Calculated properties

Calculations on AgCd$_{2}$AlS$_{4}$ in I$\bar{4}$2m, tetragonal with r2SCAN+rVV10 yield a density ρ of 4.41 g cm⁻³, a decomposition energy ΔE$_{d}$ (compound minus competing phases) of 0 meV atom⁻¹ and an E$_{coh}$ per atom of 3.58 eV per atom.
Calculations on Sc$_{3}$AlO$_{6}$ in R$\bar{3}$, rhombohedral with HSE06 hybrid DFT yield a computed E$_{g}$ (direct) of 6.35 eV, a density ρ of 3.91 g cm⁻³ and a decomposition energy ΔE$_{d}$ (compound minus competing phases) of -1 meV atom⁻¹.
Calculations on dysprosium replacing silver in Ag2MgSiS4 in I-4, No. 82 (Wyck. 2c, x/a = 0, y/b = 0.5, z/c = 0.25) with r2SCAN with HSE06 band edges (remark: further charges may be stable) yield an E$_{ZPL}$ (hole capture, initial charge +1) of 1.94 eV, a Franck-Condon shift d$_{FC}$ for capture of a hole by a center of charge +1 of 0.20 eV, an average phonon energy ⟨ħω⟩ for hole trapping at a defect of charge +1 of 38 meV, a lower-bound Huang-Rhys factor for capture of a hole by the defect with charge +1 of 5.3, a classical activation energy for non-radiative capture of a hole by the defect with charge +1 of 3.78 eV and an emission peak energy for radiative hole capture in charge state +1 of 1.74 eV.
With r2SCAN+rVV10 with HSE06 band edges, we obtain for the Tm$_{Sb}$ defect in Ba$_{2}$InSbSe$_{5}$ in Cmc2$_{1}$, orthorhombic (at the chemical potential limit most favorable to the defect) (remark: By its imaginary polar vibration the perfect crystal would distort at 0 K, and these numbers are for the undistorted form) a midgap formation energy of -0.04 eV.
With r2SCAN meta-GGA, we obtain for LiNi2 in Imma a magnetic moment per atom of 0.3 Bohr magnetons per atom.
With HSE06+SOC, we obtain for electrons in Cu2HgSiTe3S in Cm a peak relaxation-time-normalized power factor at 300 K with S at least 100 μV K⁻¹ in absolute value of 2.1 ×10¹⁰ W/(m K² s), a peak relaxation-time-normalized power factor at 600 K with S at least 100 μV K⁻¹ in absolute value of 8.6 ×10¹⁰ W/(m K² s) and a peak relaxation-time-normalized power factor at 900 K with S at least 100 μV K⁻¹ in absolute value of 20 ×10¹⁰ W/(m K² s).
Calculations on AlH$_{3}$ in R$\bar{3}$c, rhombohedral with PBE0 yield a ΔE$_{f}$ of 0.0 eV per atom. As measured, it has a formation enthalpy of -12 kJ/mol, or -0.0311 eV/atom (hexagonal, 298.15 K).
With HSE06 hybrid DFT, we obtain for PuF$_{3}$ in P6$_{3}$/mmc, hexagonal (uniaxial [11$\bar{2}$0] strain of +2.4%, laterally clamped) a magnetic moment per atom of 1.2 Bohr magnetons per atom.
With r2SCAN+rVV10 with HSE06 band edges, we obtain for the Br$_{S}$ defect in Pd$_{3}$P$_{2}$S$_{8}$ in P$\bar{3}$m1, trigonal (Wyckoff position 2d (1/3, 2/3, 0.6)) (remark: further charges may be stable) a charge-state transition level (1+/1−) referenced to the VBM of 1.88 eV and a charge-state transition level (1+/1−) under the CBM of 0.72 eV.
Calculations on the O$_{i}$ defect in corundum-type Mg$_{4}$Nb$_{2}$O$_{9}$ with HSE06 hybrid DFT yield a charge-state transition level (0/2−) referenced to the VBM of 3.02 eV and a charge-state transition level (0/2−) under the CBM of 2.25 eV.
With linear response in PBEsol, we obtain for Ti$_{4}$SiC$_{3}$ in P6$_{3}$/mmc, hexagonal an electron-phonon coupling constant λ of 0.38.
Calculations on La2AgZn3In4 in P-4m2 with r2SCAN meta-GGA yield a worst-axis ρ$_{0λ}$ of 23.1 ×10⁻¹⁶ Ω m².
With r2SCAN with HSE06 band edges, we obtain for Cr on Mg's site in MgAgSb in I-4c2 (in the growth that favours it most) (remark: further charges may be stable) an energy of formation for net charge +1 with the electron chemical potential at the VBM of 0.93 eV and an energy of formation for net charge 0 with the electron chemical potential at the VBM of 0.69 eV.
With r2SCAN meta-GGA, we obtain for Pd8AuAl2 in Immm a number of electrons in occupied 4d states per Pd atom of 9.4, a normalized first moment of the occupied Pd 4d projected density of states about E$_{F}$ of -2.59 eV, a number of electrons in occupied 5d states per Au atom of 9.7, a normalized first moment of the occupied Au 5d projected density of states about E$_{F}$ of -4.29 eV, a number of electrons in occupied 3p states per Al atom of 1.9 and a normalized first moment of the occupied Al 3p projected density of states about E$_{F}$ of -3.73 eV.
Calculations on Cu$_{2}$HgSiS$_{4}$ in Pc, monoclinic with N12 yield an average electron effective mass of 0.22 m₀.
With r2SCAN meta-GGA, we obtain for LaAsO$_{3}$ in R3m, rhombohedral a lowest zone-center optical phonon frequency (negative if imaginary) of 119.4 cm⁻¹, a one-third of the trace of the high-frequency dielectric tensor of 3.243, a direction-averaged n(0) of 1.801 and a birefringence Δn (n$_{e}$ − n$_{o}$) of -0.079.
With r2SCAN+rVV10, we obtain for Ag$_{2}$MgAlSe$_{4}$ in I$\bar{4}$, tetragonal a ΔE$_{f}$ of -0.7 eV per atom.
Calculations on 1T-NbS$_{2}$ with r2SCAN+rVV10 yield a dν/dP of the highest-wavenumber mode of 3.5 cm-1/GPa, a mode Grüneisen parameter of the highest-frequency phonon of 0.33, a smallest Gruneisen parameter of phonon modes at 50 cm-1 and above of 0.33 and a bulk modulus B of 38 GPa. Measurements on NbS2 (phase not stated) find a bulk modulus of 57 GPa.
Calculations on Ti$_{5}$Nb$_{5}$Si$_{6}$ in Amm2, orthorhombic with r2SCAN meta-GGA yield a number of electrons in occupied 3d states per Ti atom of 3.0, a normalized first moment of the occupied Ti 3d projected density of states about E$_{F}$ of -1.78 eV, a number of electrons in occupied 4d states per Nb atom of 4.3, a normalized first moment of the occupied Nb 4d projected density of states about E$_{F}$ of -2.25 eV, a number of electrons in occupied 3p states per Si atom of 3.0 and a normalized first moment of the occupied Si 3p projected density of states about E$_{F}$ of -3.31 eV.
With r2SCAN meta-GGA, we obtain for Hf3Ga in Cmcm a mean interband ε″ (800–2500 nm) of 27.
With GGA-PBEsol, we obtain for P substituting for N (site 3 of 3) in Ti7C2N5 in R-3m (20% P) a density of states N(E) averaged over approximately E$_{F}$ ± 0.4 eV of 0.413 states/eV per atom.
With r2SCAN with HSE06 band edges, we obtain for W on Nb's site in Sc11Nb3O24 in P1 (site 1a at 0.51 0.32 0.65) (remark: further charges may be stable) a charge-state transition level (1+/0) referenced to the VBM of 3.55 eV.
With r2SCAN+SOC, we obtain for a (110)-oriented LuZn$_{2}$ surface in Imma, orthorhombic (slab thickness = 9.1 Å) a density of states N(E) averaged over approximately E$_{F}$ ± 0.2 eV of 0.587 states/eV per atom.
Calculations on Mn$_{2}$Pt$_{4}$Zn$_{3}$ in C2/m, monoclinic with r2SCAN meta-GGA yield a density of electronic states at ε$_{F}$ of 0.28 per eV per atom.